First-principles data

According to r²SCAN, Zr19Te20 in Pm has a calculated VBM–CBM gap of 0.0 eV.
At the HSE06 level, CaLa2N2 in Immm shows a calculated VBM–CBM gap of 0.0 eV.
According to HSE06, MgSc2I6 in C2/m has a calculated VBM–CBM gap of 0.4 eV.
At the GGA-PBEsol level, WIrCo2 in Cmcm shows a calculated VBM–CBM gap of 0.0 eV.